crystal & space group & theory & result \\
\hline
TaNb7O12 & R3 & HSE06 & volume of the conventional unit cell (hexagonal axes) 809.8 Å³; number of atoms in the cell 60 \\
α-PtO2 & P63mc & MACE-MPA-0+D3(BJ) (machine-learned potential) & volume of the conventional unit cell 73.05 Å³; number of formula units Z 2 \\